Calculated properties

At the r2SCAN level, L12 Zr$_3$In shows a vibrational contribution to the free energy at 50 K of 25 meV per atom, a vibrational contribution to the free energy at 100 K of 21 meV per atom, a vibrational contribution to the free energy at 200 K of -1 meV per atom, a vibrational contribution to the free energy at 298 K of -34 meV per atom, a vibrational contribution to the free energy at 600 K of -179 meV per atom and a vibrational contribution to the free energy at 1000 K of -431 meV per atom.
According to r2SCAN, AgPdF$_3$ (space group P2$_1$/m) has a vibrational contribution to the free energy at 50 K of 42 meV per atom, a vibrational contribution to the free energy at 100 K of 38 meV per atom, a vibrational contribution to the free energy at 200 K of 20 meV per atom, a vibrational contribution to the free energy at 298 K of -8 meV per atom, a vibrational contribution to the free energy at 600 K of -133 meV per atom and a vibrational contribution to the free energy at 1000 K of -357 meV per atom.
According to r2SCAN, Ag2GaAlO4 (space group P-3m1) has a vibrational contribution to the free energy at 50 K of 66 meV per atom, a vibrational contribution to the free energy at 100 K of 64 meV per atom, a vibrational contribution to the free energy at 200 K of 55 meV per atom, a vibrational contribution to the free energy at 298 K of 38 meV per atom, a vibrational contribution to the free energy at 600 K of -49 meV per atom and a vibrational contribution to the free energy at 1000 K of -221 meV per atom.
According to r2SCAN, K2Cu2ThS4 (space group C2/m) has a vibrational contribution to the free energy at 50 K of 29 meV per atom, a vibrational contribution to the free energy at 100 K of 24 meV per atom, a vibrational contribution to the free energy at 200 K of 3 meV per atom, a vibrational contribution to the free energy at 298 K of -28 meV per atom, a vibrational contribution to the free energy at 600 K of -169 meV per atom and a vibrational contribution to the free energy at 1000 K of -415 meV per atom.
At the r2SCAN level, Mg2PSe (space group R3m) shows a vibrational contribution to the free energy at 50 K of 37 meV per atom, a vibrational contribution to the free energy at 100 K of 34 meV per atom, a vibrational contribution to the free energy at 200 K of 18 meV per atom, a vibrational contribution to the free energy at 298 K of -8 meV per atom, a vibrational contribution to the free energy at 600 K of -129 meV per atom and a vibrational contribution to the free energy at 1000 K of -349 meV per atom.
At the r2SCAN level, KAl(BH4)4 (space group Fddd) shows a vibrational contribution to the free energy at 50 K of 204 meV per atom, a vibrational contribution to the free energy at 100 K of 203 meV per atom, a vibrational contribution to the free energy at 200 K of 197 meV per atom, a vibrational contribution to the free energy at 298 K of 188 meV per atom, a vibrational contribution to the free energy at 600 K of 139 meV per atom and a vibrational contribution to the free energy at 1000 K of 38 meV per atom.
At the r2SCAN+U level, BaSrLaWO$_6$ (space group P-1) shows a vibrational contribution to the free energy at 50 K of 49 meV per atom, a vibrational contribution to the free energy at 100 K of 46 meV per atom, a vibrational contribution to the free energy at 200 K of 32 meV per atom, a vibrational contribution to the free energy at 298 K of 8 meV per atom, a vibrational contribution to the free energy at 600 K of -103 meV per atom and a vibrational contribution to the free energy at 1000 K of -309 meV per atom.
According to r2SCAN, La2Cu2O5 (space group C2/m) has a vibrational contribution to the free energy at 50 K of 52 meV per atom, a vibrational contribution to the free energy at 100 K of 50 meV per atom, a vibrational contribution to the free energy at 200 K of 38 meV per atom, a vibrational contribution to the free energy at 298 K of 17 meV per atom, a vibrational contribution to the free energy at 600 K of -84 meV per atom and a vibrational contribution to the free energy at 1000 K of -276 meV per atom.
At the r2SCAN level, BaMg$_2$(AsO$_4$)$_2$ (space group R-3) shows a vibrational contribution to the free energy at 50 K of 74 meV per atom, a vibrational contribution to the free energy at 100 K of 72 meV per atom, a vibrational contribution to the free energy at 200 K of 63 meV per atom, a vibrational contribution to the free energy at 298 K of 47 meV per atom, a vibrational contribution to the free energy at 600 K of -37 meV per atom and a vibrational contribution to the free energy at 1000 K of -202 meV per atom.
At the r2SCAN level, Ni$_7$Si (space group Fm-3m) shows a vibrational contribution to the free energy at 50 K of 41 meV per atom, a vibrational contribution to the free energy at 100 K of 39 meV per atom, a vibrational contribution to the free energy at 200 K of 27 meV per atom, a vibrational contribution to the free energy at 298 K of 5 meV per atom, a vibrational contribution to the free energy at 600 K of -105 meV per atom and a vibrational contribution to the free energy at 1000 K of -309 meV per atom.
At the r2SCAN+rVV10 level, Sr$_4$OBr$_6$ (space group P6$_3$mc) shows a vibrational contribution to the free energy at 50 K of 22 meV per atom, a vibrational contribution to the free energy at 100 K of 16 meV per atom, a vibrational contribution to the free energy at 200 K of -11 meV per atom, a vibrational contribution to the free energy at 298 K of -50 meV per atom, a vibrational contribution to the free energy at 600 K of -211 meV per atom and a vibrational contribution to the free energy at 1000 K of -484 meV per atom.
According to r2SCAN, CsAgH$_2$ (space group I-42d) has a vibrational contribution to the free energy at 50 K of 68 meV per atom, a vibrational contribution to the free energy at 100 K of 62 meV per atom, a vibrational contribution to the free energy at 200 K of 39 meV per atom, a vibrational contribution to the free energy at 298 K of 9 meV per atom, a vibrational contribution to the free energy at 600 K of -122 meV per atom and a vibrational contribution to the free energy at 1000 K of -349 meV per atom.